| Crystal | Symmetry | Method | Result |
|---|---|---|---|
| C13H13N3OS | P21 | r2SCAN+rVV10 | V_zz at the O nucleus 13.4 ×10²¹ V/m²; (V_xx − V_yy)/V_zz at the O site 0.55; absolute value of eQV_zz/h at the oxygen nucleus 8.27 MHz; highest-frequency O NQR line 2.36 MHz; V_zz at the S nucleus 21.3 ×10²¹ V/m²; (V_xx − V_yy)/V_zz at the S site 0.75 |
| La2RhIr3As4 | P-4m2 | r²SCAN | V_zz at the La nucleus 0.95 ×10²¹ V/m²; (V_xx − V_yy)/V_zz at the La site 0.70; absolute value of eQV_zz/h at the lanthanum nucleus 4.74 MHz; highest-frequency La NQR line 0.963 MHz; V_zz at the Rh nucleus -3.23 ×10²¹ V/m²; (V_xx − V_yy)/V_zz at the Rh site 0.00 |